## monoclinic V2O3(OH)2 (space group C2/m, monoclinic)
r2SCAN+U+rVV10 results
⟨q_Bader⟩(V): 2.24 e
⟨q_Bader⟩(O): -1.16 e
⟨q_Bader⟩(H): 0.66 e

## monoclinic La2CuFeO6 (space group C2/m, monoclinic)
r2SCAN+U results
⟨q_Bader⟩(La): 2.16 e
⟨q_Bader⟩(Cu): 1.36 e
⟨q_Bader⟩(Fe): 1.90 e
⟨q_Bader⟩(O): -1.26 e

## trigonal ScCu8Au3 (space group P3m1, trigonal)
DFT (r2SCAN) results
⟨q_Bader⟩(Sc): 1.66 e
⟨q_Bader⟩(Cu): -0.02 e
⟨q_Bader⟩(Au): -0.49 e

## tetragonal Pt15Zn4Sb (space group P4/mmm, tetragonal)
DFT (r2SCAN) results
⟨q_Bader⟩(Pt): -0.29 e
⟨q_Bader⟩(Zn): 0.81 e
⟨q_Bader⟩(Sb): 1.08 e

## monoclinic Lu2NBr3 (space group C2/m, monoclinic)
r2SCAN+rVV10 results
⟨q_Bader⟩(Lu): 1.99 e
⟨q_Bader⟩(N): -1.85 e
⟨q_Bader⟩(Br): -0.71 e

## orthorhombic NiZnGa2 (space group Cmcm, orthorhombic)
DFT (r2SCAN) results
⟨q_Bader⟩(Ni): -0.56 e
⟨q_Bader⟩(Zn): 0.27 e
⟨q_Bader⟩(Ga): 0.15 e

## monoclinic Y6C2AsS3 (space group C2/m, monoclinic)
DFT (r2SCAN) results
⟨q_Bader⟩(Y): 1.84 e
⟨q_Bader⟩(C): -2.32 e
⟨q_Bader⟩(As): -1.85 e
⟨q_Bader⟩(S): -1.52 e

## SrBi (space group P4/mmm)
r2SCAN+rVV10 results
⟨q_Bader⟩(Sr): 1.35 e
⟨q_Bader⟩(Bi): -1.35 e